1. orthorhombic Sb₂S₃(100) grown on rutile CoF₂(100): r2SCAN+rVV10 separation work 0.36 J m⁻², minimum distance across the interface d_min 2.41 angstrom, interface dipole (ID) -1.25 eV
2. cubic Yb(100) grown on orthorhombic CuSbS₂(100): r2SCAN+rVV10 (remark: this method failed a lab check: work of separation) separation work 4.00 J m⁻²
3. orthorhombic Sb₂Se₃(101) grown on tetragonal ZnSnP₂(110), fit 2: r2SCAN+rVV10 separation work 0.370 J m⁻², minimum distance across the interface d_min 2.27 angstrom, interface dipole (ID) -0.180 eV
4. hexagonal ZnS(0001)A [4H polytype] grown on tetragonal TeO₂(110): r2SCAN+rVV10 separation work 0.953 J m⁻², minimum distance across the interface d_min 1.89 angstrom, interface dipole (ID) -0.0346 eV
5. P6/mmm YSi2(10-10) on Fm-3m Pt(111), fit 4: r2SCAN+rVV10 separation work 4.38 J m⁻², minimum distance across the interface d_min 2.23 angstrom, work function difference (film minus the substrate) -1.28 eV
6. tetragonal CuMnAs(110) grown on tetragonal WSi₂(101): r2SCAN+rVV10 separation work 2.28 J m⁻², minimum distance across the interface d_min 2.19 angstrom, work function difference (film minus the substrate) -1.03 eV
7. orthorhombic SiSe₂(100) grown on rhombohedral Bi₂Te₃(0001): r2SCAN+rVV10 separation work 0.141 J m⁻², minimum distance across the interface d_min 3.74 angstrom, interface dipole (ID) -0.0569 eV
8. cubic Y₂Ti₂O₇(110) grown on tetragonal BaTiO₃(110): r2SCAN+rVV10 separation work 1.30 J m⁻², minimum distance across the interface d_min 1.77 angstrom, interface dipole (ID) -0.0646 eV
9. I-42d AgAlSe2(101) on C2/c LaNbO4(22-1): r2SCAN+rVV10 separation work 0.89 J m⁻², minimum distance across the interface d_min 1.75 angstrom, interface dipole (ID) 0.92 eV
10. cubic NbC(100) grown on cubic AlAs(110): r2SCAN+rVV10 (remark: this method failed a lab check: work of separation) separation work 0.841 J m⁻²
11. rock-salt NdS(100) grown on monoclinic Y₂SiO₅(101̄): r2SCAN+rVV10 (remark: this method failed a lab check: work of separation) separation work 0.89 J m⁻²
12. Fm-3m BaF2(111) on F-43m AlSb(111)B, fit 2: r2SCAN+rVV10 separation work 0.679 J m⁻², minimum distance across the interface d_min 1.74 angstrom, interface dipole (ID) -0.988 eV
13. cubic TaN(100) grown on cubic Pd₃Sn(100): r2SCAN+rVV10 separation work 2.92 J m⁻², minimum distance across the interface d_min 2.32 angstrom, work function difference (film minus the substrate) -1.86 eV
14. Im-3m Na(111) on P63/mmc Ti(10-11), fit 4: r2SCAN+rVV10 separation work 1.37 J m⁻², minimum distance across the interface d_min 2.96 angstrom, work function difference (film minus the substrate) -1.36 eV
15. Im-3m W(110) on Cmcm V2B3(010): r2SCAN+rVV10 separation work 5.24 J m⁻², minimum distance across the interface d_min 2.49 angstrom, work function difference (film minus the substrate) 0.907 eV
16. orthorhombic NbB(001) grown on monoclinic BiSe₂(101̄): r2SCAN+rVV10 (remark: this method failed a lab check: work of separation) separation work 2.48 J m⁻²
17. cubic NbC(100) grown on cubic GaN(100): r2SCAN+rVV10 (remark: this method failed a lab check: work of separation) separation work 3.06 J m⁻²
18. bilayer of YTe₂Se: r2SCAN+rVV10 (remark: this method failed a lab check: work of separation) interfacial work of separation 0.390 J m⁻²
19. cubic CaSe(100) grown on cubic YNiBi(100): r2SCAN+rVV10 separation work 0.843 J m⁻², minimum distance across the interface d_min 2.41 angstrom, interface dipole (ID) -1.03 eV
20. Cmcm CaAg(111) on Cmc21 Mg2PN3(100): r2SCAN+rVV10 (remark: this method failed a lab check: work of separation) separation work 1.12 J m⁻²
21. W(110)/anti-CdI2-type Ta₂C(0001) stack: r2SCAN+rVV10 ideal work of separation (W_sep) 5.92 J m⁻², work of adhesion W_ad (at most 2γ_metal) 5.92 J m⁻², Young–Dupré contact angle 59 deg, separation between the metal and substrate slabs 2.41 angstrom
22. orthorhombic SrN₆(113) grown on cubic InAs(110): r2SCAN+rVV10 separation work 0.38 J m⁻², minimum distance across the interface d_min 2.45 angstrom, interface dipole (ID) -0.88 eV
23. P-6m2 TaN(10-10) on P-3m1 CaMg2Bi2(0001), fit 2: r2SCAN+rVV10 (remark: this method failed a lab check: work of separation) separation work 0.912 J m⁻²
24. cubic Ca(100) grown on trigonal CaZn₂As₂(101̄1): r2SCAN+rVV10 (remark: this method failed a lab check: work of separation) separation work 1.35 J m⁻²
25. Cm ScAl3N4(010) [wurtzite (11-20)] on Cmcm CsCuO(110): r2SCAN+rVV10 separation work 0.634 J m⁻², minimum distance across the interface d_min 2.03 angstrom, interface dipole (ID) 1.59 eV
26. Os(0001)/rock salt-type VN(001) stack: r2SCAN+rVV10 ideal work of separation (W_sep) 2.80 J m⁻², work of adhesion W_ad (at most 2γ_metal) 2.80 J m⁻², Young–Dupré contact angle 103 deg, separation between the metal and substrate slabs 2.08 angstrom
27. Fm-3m Ag(111) on Pnma MgB4(100): r2SCAN+rVV10 (remark: this method failed a lab check: work of separation) separation work 1.38 J m⁻²
28. rock-salt NdSb(100) grown on tetragonal SnO₂(100): r2SCAN+rVV10 (remark: this method failed a lab check: work of separation) separation work 0.967 J m⁻²
29. I41/amd Sn(100) on F-43m NiMnSb(110): r2SCAN+rVV10 separation work 1.39 J m⁻², minimum distance across the interface d_min 2.55 angstrom, work function difference (film minus the substrate) -0.511 eV
30. Pnma Sb2Se3(100) on I-4 Cu2ZnGeTe4(001): r2SCAN+rVV10 separation work 0.30 J m⁻², minimum distance across the interface d_min 2.42 angstrom
31. Rh(001)/MoN-terminated δ-MoN-type MoN(112̄0) stack: r2SCAN+rVV10 ideal work of separation (W_sep) 4.34 J m⁻², work of adhesion W_ad (at most 2γ_metal) 4.34 J m⁻², Young–Dupré contact angle 65.8 deg, separation between the metal and substrate slabs 1.91 angstrom
32. cubic TlBr(100) grown on tetragonal Cu₂WS₄(001): r2SCAN+rVV10 separation work 0.25 J m⁻², minimum distance across the interface d_min 3.62 angstrom, interface dipole (ID) -0.10 eV